## HfSnSe3 (P21/m)
r²SCAN+rVV10 results
valence-band hole effective mass at an angle of 17° to a: 0.23 m0
mh* (17° from c*): 0.77 m0
b-axis hole mass mh,b: 0.96 m0